First-principles data

We ran MACE-MPA-0 (machine-learned potential) on Na1 O6 Pb1 Sc1 Ti1 in R3 and found that its ΔEf is -2.45 eV per atom.
We ran r2SCAN+rVV10 on Ac2 Br3 N1 in Ibam and found that its per-atom electron population of the occupied Ac(6d) states is 1.4, its barycentre of the filled part of the Ac 6d band referenced to the valence band edge Ev is -1.97 eV, its per-atom electron population of the occupied Ac(5f) states is 0.4, its barycentre of the filled part of the Ac 5f band referenced to the valence band edge Ev is -1.60 eV, its per-atom electron population of the occupied N(2p) states is 3.8 and its barycentre of the filled part of the N 2p band referenced to the valence band edge Ev is -0.38 eV.
When Hf6 Mn1 P2 in P6̄2m is calculated with r2SCAN, the Hf 5d projected DOS at the Fermi level (states/eV per Hf atom) is 0.60, the Mn 3d projected DOS at the Fermi level (states/eV per Mn atom) is 0.55 and the P 3p projected DOS at the Fermi level (states/eV per P atom) is 0.055.
When MoRuCu in I4mm is calculated with PBEsol, the density of states within about 0.2 eV of the Fermi energy is 0.917 states/eV per atom and the average Fermi velocity is 2.506 10⁵ m/s.
We ran Eliashberg theory (on r2SCAN's linear response, with PBEsol's spin-orbit correction) on B4 La2 Pt1 Rh5 in Pmmm (spin-orbit: if heavy) and found that its isotropic Migdal–Eliashberg critical temperature is 1.6 K, its superconducting transition temperature from anisotropic Eliashberg theory in r2SCAN, including any correction for spin-orbit coupling is 2.4 K, its λep is 0.55, its Allen-Dynes logarithmic average frequency ωln (r2SCAN, any SOC correction included) is 14.7 meV, its Sommerfeld constant from r2SCAN with any spin-orbit coupling correction included is 13.30 mJ/(mol K²) and its r2SCAN London penetration depth λL in the clean limit, including any SOC correction is 52 nm.
When Cr3Pt12Al in P4/mmm is calculated with PBEsol, the net spin moment is 0.48 μB per atom.
When C2 Co1 La1 in Amm2 is calculated with optB88-vdW, the atomic volume is 13.7 Å^3/atom.
We ran r2SCAN+rVV10 and r2SCAN on ZnGaAlTe4 in I-4 and found that its Fröhlich polaron constant α of conduction electrons is 0.394, its Eb (electron polaron) is 11 meV, its polaron-renormalized electron effective mass is 0.41 m₀, its hole polaron coupling constant (Froehlich alpha) is 0.508 and its stabilisation energy of the hole polaron is 14 meV.
We ran r2SCAN shifted to the HSE06 gap on As2 Ba1 O8 Pt1 in P3̄ and found that its long-wavelength refractive index is 1.96, its ion-clamped dielectric constant is 3.82, its refractive index at a wavelength of 589 nm is 2.00, its optical anisotropy Δn in the long-wavelength limit is 0.019, its birefringence at a wavelength of 589 nm is 0.020 and its Abbe number is 29.
We ran r2SCAN on La6CoRu in R-3 and found that its main component Vzz of the EFG tensor at La is -4.63 ×10²¹ V/m², its La quadrupolar asymmetry parameter ηQ is 0.49, its magnitude of the La quadrupole coupling constant is 23.1 MHz, its maximum lanthanum nuclear quadrupole resonance (NQR) frequency is 4.82 MHz, its main component Vzz of the EFG tensor at Co is -0.49 ×10²¹ V/m² and its Co quadrupolar asymmetry parameter ηQ is 0.00.
We ran r2SCAN+rVV10 on cubic perovskite BaNbO₃ in Pm3̄m and found that its shear modulus μ is 102 GPa and its Young's modulus is 259 GPa.
When wurtzite LaN is calculated with r2SCAN, the nearest-neighbour bond length d(La–N) is 2.44 Å.
When NaCaFeF6 in P321 is calculated with r2SCAN+U, the magnitude of the Ca quadrupole coupling constant is 0.801 MHz and the maximum calcium nuclear quadrupole resonance (NQR) frequency is 0.167 MHz.
When C₉H₄N₃OSTl in P2₁/c is calculated with r2SCAN+rVV10, the energy above the convex hull is 364 meV atom⁻¹, the cohesive energy is 5.25 eV per atom, the density ρ is 2.84 g/cc and the DFT+SOC formation energy is 0.095 eV per atom.
When olivine-type NaSmGeO₄ is calculated with r2SCAN (remark: 4f moments left out), the net spin moment is 0.00 μB per atom.
When ML indium monoselenide in contact with antimony (011̄2) is calculated with r2SCAN+rVV10 with HSE06 band edges (remark: this method failed a lab check: a barrier's change between two contacts, against spectra), the n-type barrier height is 0.298 eV and the p-type barrier height is 2.114 eV.
We ran HSE06 on Mg1 Ni2 O6 W1 in R3 and found that its calculated minimum direct energy gap is 3.83 eV and its bandgap calculated with spin–orbit coupling (SOC) is 3.70 eV.
We ran HSE06 with spin–orbit coupling on electrons in Cu2CdGeTeSe3 in Cm and found that its Seebeck coefficient at 300 K and a carrier concentration of 1e+18 cm⁻³ is -198 μV/K, its Seebeck coefficient at 300 K and a carrier concentration of 1e+19 cm⁻³ is -78 μV/K and its Seebeck coefficient at 300 K and a carrier concentration of 1e+20 cm⁻³ is -43 μV/K.
We ran r2SCAN with HSE06 band edges on Cl on the O site in n = 2 Ruddlesden–Popper Sr₃Ti₂O₇ (site 4e at 0 0 0.31, in the growth that favours it most) (remark: further charges may be stable) and found that its energy of formation for net charge +1 with the electron chemical potential at the VBM is -2.36 eV.
We ran r2SCAN on a (211)-oriented surface of PbBi₁₂O₂₀ sillenite and found that its surface energy σ is 0.54 J m-2.
We ran r2SCAN on Cu2ZnGeTe3S in Cm and found that its calculated band gap Eg is 0.00 eV.
We ran r2SCAN on Zr2CuGa3 in P63/mmc and found that its magnetic moment at the Zr site is 0.41 μB.
We ran r2SCAN on Hg2 Ir1 Li2 O6 in C2/m and found that its nearest-neighbour bond length d(Ir–O) is 1.81 Å, its nearest-neighbour bond length d(Hg–O) is 2.00 Å and its nearest-neighbour bond length d(Li–O) is 2.04 Å.
We ran r2SCAN with HSE06 band edges on F on Se's site in Cu2SiSe3 in Cc (site 4a at 0.38 0.42 0.12, in the growth that favours it most) and found that its formation energy for EF in the middle of the band gap is 1.74 eV.
When Zr2SnS2Se4 in P3m1 is calculated with HSE06+D3(BJ), the calculated band gap Eg is 0.79 eV.
We ran r2SCAN on B3 Hf1 Ti1 in Cmcm and found that its main component Vzz of the EFG tensor at Hf is -12.8 ×10²¹ V/m², its Hf quadrupolar asymmetry parameter ηQ is 0.77, its magnitude of the Hf quadrupole coupling constant is 1043 MHz, its maximum hafnium nuclear quadrupole resonance (NQR) frequency is 209 MHz, its main component Vzz of the EFG tensor at Ti is 2.36 ×10²¹ V/m² and its Ti quadrupolar asymmetry parameter ηQ is 0.65.
When the bismuth/InGaAs₂ (001) metal-semiconductor junction is calculated with r2SCAN with HSE06 band edges (remark: this method failed a lab check: a barrier's change between two contacts on one III–V crystal; this method failed a lab check: a barrier's change between two nitrides or other such compounds on Si or Ge), the n-type barrier height is -0.05 eV and the p-type barrier height is 0.57 eV.
We ran r2SCAN+rVV10 on C₂H₁₂FeN₁₀O₆ in P1̄ and found that its elastic constant C44 is 10.4 GPa, its elastic constant C55 is 22.7 GPa, its elastic constant C66 is 15.4 GPa, its elastic constant C14 is 1.4 GPa, its elastic constant C15 is -9.6 GPa and its elastic constant C16 is -23.4 GPa.
When InGa5Se5S in Cm (at 3 GPa) is calculated with r2SCAN+D3(BJ), the frequency of the lowest Γ-point optical mode (negative values denote imaginary frequencies) is 55.16 cm⁻¹.
When Co1 Ge1 Pt6 in Fmmm is calculated with r2SCAN, the N(EF) is 0.67 per eV per atom.
When Co1 Fr2 H6 Na1 in P3̄m1 is calculated with r2SCAN, the main component Vzz of the EFG tensor at Co is 0.55 ×10²¹ V/m², the Co quadrupolar asymmetry parameter ηQ is 0.00, the magnitude of the Co quadrupole coupling constant is 5.58 MHz, the maximum cobalt nuclear quadrupole resonance (NQR) frequency is 1.20 MHz, the main component Vzz of the EFG tensor at H is 0.94 ×10²¹ V/m² and the H quadrupolar asymmetry parameter ηQ is 0.15.
When YScNiIr in F-43m is calculated with r2SCAN, the R at λ = 450 nm is 35 %, the R at λ = 550 nm is 37 %, the R at λ = 633 nm is 51 % and the R at λ = 650 nm is 53 %.